Compound  Space group  System  Theory  Remark  Work function [eV]
monoclinic Co<sub>2</sub>PdNb<sub>4</sub>Se<sub>12</sub> (cobalt palladium niobium selenide)  C2/m  (100) facet, terminated by Se (out of NbSe) over half a layer of Se, Nb, Co, half a layer of Se, NbSe (out of NbSe<sub>2</sub>) and Se  r2SCAN+rVV10  -  5.4
MoGe2  Pnma  (102) surface  r2SCAN  -  4.5
hexagonal Hf-Ti compound HfTi<sub>2</sub>(10-11) surface  P6/mmm  -  r2SCAN  -  3.9
tetragonal Sr<sub>2</sub>Pt<sub>3</sub>AuSi<sub>4</sub> (strontium platinum gold silicide)  P-4m2  (001) facet, terminated by half a layer of Sr over Si  r2SCAN  -  1.7
DyFe2B2  I4/mmm  (001) surface  r2SCAN  -  2.4
Cr4ZnC2P  P-6m2  (11-20) surface, 5.7 Å film  LDA  -  4.4
hexagonal Ca<sub>2</sub>Pd<sub>6</sub>Ge<sub>3</sub> (calcium palladium germanide)  P-62m  (10-10) facet, 6.3 Å thin film  WC  -  3.2
tetragonal Fe<sub>4</sub>Ge (iron germanide)  I4/m  (110) facet, 8.7 Å thin film  HSE06  doubtful  3.8
tetragonal Mg-Pd compound MgPd<sub>8</sub>(411) surface  I4/mmm  -  r2SCAN  -  4.8
orthorhombic molybdenum diphosphide(100) surface  Cmc2<sub>1</sub>  terminated by MoP<sub>2</sub> over MoP<sub>2</sub>  r2SCAN  -  4.3
tetragonal Y-Zn-Ga compound YZn<sub>2</sub>Ga<sub>2</sub>(100) surface  I4/mmm  6.1 Å thin film  r2SCAN+D3(BJ)-ATM  -  4.3
ZnMnHfS4  Imma  (001) surface, ending in Hf2S4 over Zn  r2SCAN  -  4.7
Cu3GeO4  Pmn21  (010) surface, 10.9 Å film  PBEsol  -  5.2
ZrMoN2  Pnma  (010) surface, 7.6 Å film  r2SCAN  -  3.8
hexagonal Mn<sub>5</sub>Ge<sub>3</sub> (manganese germanide)  P6<sub>3</sub>/mcm  (10-12) facet  r2SCAN  -  4.3
Mg4La2PtAg  Amm2  (010) surface, 8.8 Å film  PBEsol  -  3.3
cubic Sc-Zn-Al compound Sc<sub>2</sub>ZnAl(111) surface  Fm-3m  -  r2SCAN+rVV10  -  3.7
ThBi  Pm-3m  (100) surface, ending in half a plane of Th over Bi  r2SCAN+rVV10  -  3.1
orthorhombic TmNiC<sub>2</sub> (thulium nickel carbide)  Amm2  (100) facet, terminated by half a layer of Tm over NiC<sub>2</sub>  r2SCAN  -  3.3
cubic NiRh<sub>2</sub>S<sub>4</sub> (nickel rhodium sulfide)  Fd-3m  (111) facet, terminated by Ni over 4 S  r2SCAN  -  5.7
orthorhombic Ba-Ir-In compound BaIrIn<sub>2</sub>(041) surface  Cmcm  -  r2SCAN  -  3.1
CaYZn4  Immm  (100) surface, 4.4 Å film  LDA  -  3.6
cubic Mg-Cu compound MgCu<sub>3</sub>(211) surface  Pm-3m  -  r2SCAN  -  4.1
monoclinic Pd<sub>8</sub>Ge<sub>2</sub>Si(100) surface  C2/m  -  r2SCAN  -  4.7